We ran MACE-MPA-0 (machine-learned potential) on FeCo2Zn (space group Fm-3m) and found that its ΔHf is -0.05 eV per atom. When Zr3GaN (space group Cmcm) is calculated with r²SCAN, the ΔHf is -1.19 eV per atom. We ran r²SCAN on ScFe6Ge6 (space group Cmcm, no. 63) and found that its ΔHf is -0.21 eV per atom. When LiZn4P3 (space group R-3m, no. 166) is calculated with r²SCAN, the ΔHf is -0.39 eV per atom. When PdIn3 (space group Cmcm, no. 63) is calculated with r²SCAN, the ΔHf is -0.34 eV per atom. When MoRu (space group Pmmn, no. 59) is calculated with optB88-vdW (remark: doubtful: it includes the strain energy of another functional's geometry), the ΔHf is 0.12 eV per atom. When Ta2W (space group I4/mmm, no. 139) is calculated with HSE (remark: doubtful: it includes the strain energy of another functional's geometry), the ΔHf is -0.08 eV per atom. We ran r2SCAN+rVV10 on Ba2WTiO6 (space group Fm-3m, no. 225) and found that its ΔHf is -3.10 eV per atom. We ran r²SCAN on UIrAl (space group P-62m, no. 189) and found that its ΔHf is -0.81 eV per atom. We ran AM05 on BaCo3O4 (space group Cmmm, no. 65) (remark: doubtful: it includes the strain energy of another functional's geometry) and found that its ΔHf is -1.18 eV per atom. When monoclinic B2S3 (space group P21/c) is calculated with LDA, the ΔHf is -0.38 eV per atom. As measured, it has a formation enthalpy of -252.3 kJ/mol (monoclinic, 298 K). We ran r²SCAN on B2 MgAu (space group Pm-3m) and found that its ΔHf is -0.61 eV per atom. When RaCrN2 (space group Cmce, no. 64) is calculated with r²SCAN, the ΔHf is -0.88 eV per atom. We ran HSE on In4AlAs2NSb2 (space group Cm, no. 8) (remark: doubtful: it includes the strain energy of another functional's geometry) and found that its ΔHf is -0.12 eV per atom. When SrPtIn4 (space group Cmcm) is calculated with r²SCAN, the ΔHf is -0.62 eV per atom. When InGa2N3 (space group Cc) is calculated with r2SCAN+rVV10, the ΔHf is -0.50 eV per atom. We ran rVV10 on a two-dimensional (2D) nanosheet of VSiTe (space group P4/nmm, no. 129) (1-layer slab) and found that its ΔHf is -0.16 eV per atom. When Sc2In3YN6 (space group C2/m, no. 12) is calculated with mBEEF (remark: doubtful: it includes the strain energy of another functional's geometry), the ΔHf is -0.89 eV per atom. We ran r²SCAN on Mo3O5 (space group Pnnm) (no spin) and found that its ΔHf is -1.87 eV per atom. We ran r²SCAN on AgScS2 (space group R-3m, no. 166) and found that its ΔHf is -1.41 eV per atom. We ran GGA-PBEsol on Be2GeSiAs4 (space group Ama2, no. 40) and found that its ΔHf is -0.15 eV per atom. We ran GGA-PBEsol on IrSbTe (space group P2_1/c, no. 14) (remark: doubtful: two programs disagree under PBEsol) and found that its ΔHf is -0.42 eV per atom. When Cr2SiO6 (space group Pnnm) is calculated with r2SCAN+U, the ΔHf is -2.33 eV per atom. We ran r2SCAN+U on Cu3Ni2RhO6 (space group C2/m, no. 12) and found that its ΔHf is -0.94 eV per atom. When Ba2Pd6SnSb (space group C2/m, no. 12) is calculated with r²SCAN, the ΔHf is -0.67 eV per atom. When SnBi2 (space group C2/m) is calculated with r2SCAN+rVV10, the ΔHf is 0.07 eV per atom. When Li(XeF2)3(AsF6) (space group P2_1, no. 4) is calculated with r2SCAN+rVV10, the ΔHf is -1.59 eV per atom. When In3BiTe4 (space group I4/mmm, no. 139) is calculated with r2SCAN+SOC, the ΔHf is -0.31 eV per atom. When ScB3N4 (space group P-4m2) is calculated with HSE, the ΔHf is -0.87 eV per atom. When Au2Hg3 (space group P4132) is calculated with r²SCAN, the ΔHf is 0.10 eV per atom. When BaAg5In2 (space group Immm, no. 71) is calculated with r²SCAN, the ΔHf is -0.16 eV per atom. We ran r2SCAN+U on CsTl2NpBr8 (space group P2/m, no. 10) and found that its ΔHf is -1.30 eV per atom.